Simulation summary

spinel manganese ferrite, gap: HSE06, wavelength: 589, thickness: 30 | r2SCAN+U with independent particles and HSE06's gap, at long wavelengths | long-wave refractive index by independent particles: 2.31 | long-wave birefringence by independent particles: 0.000; vs expt.: refractive index = 2.3 (jacobsite, at 589 nm)
titanium digermanide (P6222) | r2SCAN meta-GGA | percent change of axes for 1 percent of volume (a): 0.37 | percent change of axes for 1 percent of volume (c): 0.26
C7H4BClF3KO (P21/c) | r2SCAN+rVV10 | electrons per atom (filled shells, K 3p): 6.0 | band centre from the valence band top (filled shells, K 3p): -12.20 eV | electrons per atom (filled shells, H 1s): 0.7 | band centre from the valence band top (filled shells, H 1s): -5.77 eV | electrons per atom (filled shells, B 2p): 1.1 | band centre from the valence band top (filled shells, B 2p): -6.98 eV
CeBrCl3 (C2/m) | r2SCAN+rVV10 | hole mass (at 9° from c): 0.64 m_e | hole mass (at 9° from the normal to the bc plane): 2.3 m_e | hole mass (along b): 2.5 m_e
B19 TiPt (Pmma), +1.5% uniaxial strain along [010] | SG4 | density of states within about 0.2 eV of the Fermi level: 1.060 states/eV per atom | mean Fermi velocity: 3.071 10⁵ m/s | energy relative to the unstrained cell: 3.474 meV/atom | uniaxial stress, positive in tension: 4.889 GPa
CaRh3SnGe (P-6m2) | r2SCAN meta-GGA | calculated band gap with spin-orbit coupling: 0.00 eV
tristrontium tungstate (R-3), point defect H(i) | r2SCAN with HSE06 band edges | transition level above valence band (+1/0): 3.63 eV | transition level below conduction band (+1/0): 1.10 eV | transition level above valence band (0/-1): 3.76 eV | transition level below conduction band (0/-1): 0.98 eV
erbium orthovanadate (I41/a) | r2SCAN shifted to the HSE06 gap | refractive index at long wavelengths: 2.18 | electronic permittivity: 4.73 | refractive index at 589 nm: 2.24 | birefringence at long wavelengths: 0.125 | birefringence at 589 nm: 0.139 | Abbe number: 24
Mo5Ge3C (P63/mcm) | r2SCAN meta-GGA | shear modulus: 98.1 GPa | Young's modulus: 257 GPa | Poisson ratio: 0.31 | density: 9.34 g/cm³ | hydrostatic bulk modulus: 226 GPa | universal anisotropy index: 0.02
Ag5In4 (P-1) | r2SCAN meta-GGA | reflectance (450 nm): 77 % | reflectance (550 nm): 79 % | reflectance (633 nm): 80 % | reflectance (650 nm): 81 %
SrIrNi (Imma) | r2SCAN meta-GGA | volume: 17.8 Å³/atom
Sc2Mn4Si3C3 (C2/c) | r2SCAN meta-GGA | plasma frequency: 1.88 eV | rms Fermi velocity: 2.27 ×10⁵ m/s | resistivity times mean free path: 34.8 ×10⁻¹⁶ Ω m² | lowest plasma frequency: 1.72 eV | highest plasma frequency: 2.01 eV | resistivity times mean free path along best axis: 30.5 ×10⁻¹⁶ Ω m²